Calculated properties

At the r2SCAN+rVV10 level, GeO (germanium(II) oxide) (Pca2₁, #29) shows a rms displacement at 298 K (Ge, a) of 0.102 Å, a rms displacement at 298 K (Ge, b) of 0.114 Å, a rms displacement at 298 K (Ge, c) of 0.094 Å, a rms displacement at 298 K (O, a) of 0.100 Å, a rms displacement at 298 K (O, b) of 0.136 Å and a rms displacement at 298 K (O, c) of 0.091 Å. At the r2SCAN level, CsTeF₅ (cesium pentafluorotellurate(IV)) (Pnma, #62) shows a rms displacement at 298 K (F, a) of 0.221 Å, a rms displacement at 298 K (F, b) of 0.204 Å and a rms displacement at 298 K (F, c) of 0.207 Å. According to r2SCAN, SrLaMgTaO6 (Pc) has a rms displacement at 298 K (Mg, a) of 0.069 Å, a rms displacement at 298 K (Mg, b) of 0.068 Å, a rms displacement at 298 K (Mg, c) of 0.067 Å, a rms displacement at 298 K (Ta, a) of 0.057 Å, a rms displacement at 298 K (Ta, b) of 0.057 Å and a rms displacement at 298 K (Ta, c) of 0.056 Å. At the r2SCAN level, Lu₂O₂S (lutetium oxysulfide) (P-3m1, #164) shows a rms displacement at 298 K (Lu, c) of 0.063 Å, a rms displacement at 298 K (Lu, perpendicular to c) of 0.062 Å, a rms displacement at 298 K (O, c) of 0.070 Å, a rms displacement at 298 K (O, perpendicular to c) of 0.072 Å, a rms displacement at 298 K (S, c) of 0.068 Å and a rms displacement at 298 K (S, perpendicular to c) of 0.073 Å. According to r2SCAN, CuAl2CrTi2S8 (Cm) has a rms displacement at 298 K (Cr, a) of 0.079 Å, a rms displacement at 298 K (Cr, b) of 0.078 Å, a rms displacement at 298 K (Cr, c) of 0.075 Å, a rms displacement at 298 K (Ti, a) of 0.087 Å, a rms displacement at 298 K (Ti, b) of 0.083 Å and a rms displacement at 298 K (Ti, c) of 0.083 Å. At the r2SCAN level, KNaAl₂O₉As₂ (Pnma, #62) shows a rms displacement at 298 K (K, a) of 0.129 Å, a rms displacement at 298 K (K, b) of 0.169 Å, a rms displacement at 298 K (K, c) of 0.119 Å, a rms displacement at 298 K (Na, a) of 0.171 Å, a rms displacement at 298 K (Na, b) of 0.174 Å and a rms displacement at 298 K (Na, c) of 0.123 Å. At the r2SCAN+rVV10 level, K3CeY2Se6 (C2/m) shows a rms displacement at 298 K (K, a) of 0.132 Å, a rms displacement at 298 K (K, b) of 0.132 Å, a rms displacement at 298 K (K, c) of 0.118 Å, a rms displacement at 298 K (Ce, a) of 0.088 Å, a rms displacement at 298 K (Ce, b) of 0.088 Å and a rms displacement at 298 K (Ce, c) of 0.102 Å. According to r2SCAN, ordered Mg₂.₅Zn₀.₅N₂ (Pmmn, #59) has a rms displacement at 298 K (N, a) of 0.072 Å, a rms displacement at 298 K (N, b) of 0.079 Å and a rms displacement at 298 K (N, c) of 0.068 Å. At the r2SCAN level, MgCu₂O₄ (I4₁/amd, #141) shows a rms displacement at 298 K (Cu, c) of 0.095 Å, a rms displacement at 298 K (Cu, perpendicular to c) of 0.073 Å, a rms displacement at 298 K (Mg, c) of 0.092 Å, a rms displacement at 298 K (Mg, perpendicular to c) of 0.089 Å, a rms displacement at 298 K (O, c) of 0.115 Å and a rms displacement at 298 K (O, perpendicular to c) of 0.082 Å. At the r2SCAN level, PtCaSbO₆ (P-31c, #163) shows a rms displacement at 298 K (Ca, c) of 0.079 Å, a rms displacement at 298 K (Ca, perpendicular to c) of 0.086 Å, a rms displacement at 298 K (Pt, c) of 0.072 Å, a rms displacement at 298 K (Pt, perpendicular to c) of 0.058 Å, a rms displacement at 298 K (Sb, c) of 0.078 Å and a rms displacement at 298 K (Sb, perpendicular to c) of 0.064 Å. According to r2SCAN+U, SnHfNi₂O₆ (R3, #146) has a rms displacement at 298 K (O, c) of 0.074 Å and a rms displacement at 298 K (O, perpendicular to c) of 0.069 Å. According to r2SCAN, La₃SbO₃ (C2/m, #12) has a rms displacement at 298 K (O, a) of 0.101 Å, a rms displacement at 298 K (O, b) of 0.090 Å and a rms displacement at 298 K (O, c) of 0.104 Å. At the r2SCAN level, wolframite indium tantalate (P2/c, #13) shows a rms displacement at 298 K (O, a) of 0.077 Å, a rms displacement at 298 K (O, b) of 0.077 Å and a rms displacement at 298 K (O, c) of 0.075 Å. According to r2SCAN, Bi₂O₆Se (Ccce, #68) has a rms displacement at 298 K (O, a) of 0.108 Å, a rms displacement at 298 K (O, b) of 0.103 Å and a rms displacement at 298 K (O, c) of 0.105 Å. At the r2SCAN level, low-temperature monoclinic BaBiO3 (P21/c) shows a rms displacement at 298 K (O, a) of 0.121 Å, a rms displacement at 298 K (O, b) of 0.139 Å and a rms displacement at 298 K (O, c) of 0.123 Å. At the r2SCAN level, Pt₂PdSrO₆ (Cmmm, #65) shows a rms displacement at 298 K (Pt, a) of 0.048 Å, a rms displacement at 298 K (Pt, b) of 0.055 Å, a rms displacement at 298 K (Pt, c) of 0.053 Å, a rms displacement at 298 K (O, a) of 0.067 Å, a rms displacement at 298 K (O, b) of 0.069 Å and a rms displacement at 298 K (O, c) of 0.077 Å. According to r2SCAN, Bi₂DyO₄Cl (P4/mmm, #123) has a rms displacement at 298 K (Cl, c) of 0.136 Å and a rms displacement at 298 K (Cl, perpendicular to c) of 0.128 Å. According to r2SCAN+rVV10, AuAlTe2 (Ibam) has a rms displacement at 298 K (Au, a) of 0.126 Å, a rms displacement at 298 K (Au, b) of 0.183 Å, a rms displacement at 298 K (Au, c) of 0.220 Å, a rms displacement at 298 K (Al, a) of 0.127 Å, a rms displacement at 298 K (Al, b) of 0.143 Å and a rms displacement at 298 K (Al, c) of 0.105 Å. At the r2SCAN level, La2MgPtO6 (R-3) shows a rms displacement at 298 K (La, c) of 0.082 Å, a rms displacement at 298 K (La, perpendicular to c) of 0.075 Å, a rms displacement at 298 K (Mg, c) of 0.068 Å, a rms displacement at 298 K (Mg, perpendicular to c) of 0.068 Å, a rms displacement at 298 K (Pt, c) of 0.052 Å and a rms displacement at 298 K (Pt, perpendicular to c) of 0.051 Å. According to r2SCAN+rVV10, RbKS (Pnma) has a rms displacement at 298 K (S, a) of 0.147 Å, a rms displacement at 298 K (S, b) of 0.138 Å and a rms displacement at 298 K (S, c) of 0.142 Å. According to r2SCAN+U, AlFeBi₂O₆ (R3, #146) has a rms displacement at 298 K (O, c) of 0.083 Å and a rms displacement at 298 K (O, perpendicular to c) of 0.086 Å. According to r2SCAN+U, NiBaO₂ (Cmcm, #63) has a rms displacement at 298 K (O, a) of 0.086 Å, a rms displacement at 298 K (O, b) of 0.092 Å and a rms displacement at 298 K (O, c) of 0.106 Å. According to r2SCAN, Ti₆C₃N₂ (C2/m, #12) has a rms displacement at 298 K (Ti, a) of 0.051 Å, a rms displacement at 298 K (Ti, b) of 0.051 Å, a rms displacement at 298 K (Ti, c) of 0.051 Å, a rms displacement at 298 K (C, a) of 0.057 Å, a rms displacement at 298 K (C, b) of 0.057 Å and a rms displacement at 298 K (C, c) of 0.059 Å. At the r2SCAN+U level, InVP₂O₈ (C2/m, #12) shows a rms displacement at 298 K (In, a) of 0.073 Å, a rms displacement at 298 K (In, b) of 0.085 Å, a rms displacement at 298 K (In, c) of 0.061 Å, a rms displacement at 298 K (V, a) of 0.066 Å, a rms displacement at 298 K (V, b) of 0.070 Å and a rms displacement at 298 K (V, c) of 0.059 Å. According to r2SCAN, Al₃Mn₄ (C2/m, #12) has a rms displacement at 298 K (Mn, a) of 0.076 Å, a rms displacement at 298 K (Mn, b) of 0.082 Å, a rms displacement at 298 K (Mn, c) of 0.084 Å, a rms displacement at 298 K (Al, a) of 0.078 Å, a rms displacement at 298 K (Al, b) of 0.085 Å and a rms displacement at 298 K (Al, c) of 0.084 Å. At the r2SCAN level, ZnCa₂P₂ (Cmc2₁, #36) shows a rms displacement at 298 K (P, a) of 0.079 Å, a rms displacement at 298 K (P, b) of 0.088 Å and a rms displacement at 298 K (P, c) of 0.097 Å. According to r2SCAN, Hf6ON (R-3) has a rms displacement at 298 K (Hf, c) of 0.061 Å, a rms displacement at 298 K (Hf, perpendicular to c) of 0.061 Å, a rms displacement at 298 K (O, c) of 0.066 Å, a rms displacement at 298 K (O, perpendicular to c) of 0.070 Å, a rms displacement at 298 K (N, c) of 0.063 Å and a rms displacement at 298 K (N, perpendicular to c) of 0.067 Å. At the r2SCAN+U level, Sr3ZnNiO6 (R-3c) shows a rms displacement at 298 K (O, c) of 0.079 Å and a rms displacement at 298 K (O, perpendicular to c) of 0.080 Å. At the r2SCAN level, M-europium orthotantalate shows a rms displacement at 298 K (Eu, a) of 0.063 Å, a rms displacement at 298 K (Eu, b) of 0.064 Å, a rms displacement at 298 K (Eu, c) of 0.065 Å, a rms displacement at 298 K (Ta, a) of 0.059 Å, a rms displacement at 298 K (Ta, b) of 0.064 Å and a rms displacement at 298 K (Ta, c) of 0.054 Å. At the r2SCAN level, CrLiS₂ (P-3m1, #164) shows a rms displacement at 298 K (Li, c) of 0.123 Å, a rms displacement at 298 K (Li, perpendicular to c) of 0.153 Å, a rms displacement at 298 K (Cr, c) of 0.075 Å, a rms displacement at 298 K (Cr, perpendicular to c) of 0.071 Å, a rms displacement at 298 K (S, c) of 0.080 Å and a rms displacement at 298 K (S, perpendicular to c) of 0.075 Å. At the r2SCAN level, AlNi₂Ti₂Sb (I-42d, #122) shows a rms displacement at 298 K (Sb, c) of 0.064 Å and a rms displacement at 298 K (Sb, perpendicular to c) of 0.061 Å. According to r2SCAN, Sc₂Ba₃TeO₉ (P6₃mc, #186) has a rms displacement at 298 K (O, c) of 0.099 Å and a rms displacement at 298 K (O, perpendicular to c) of 0.102 Å.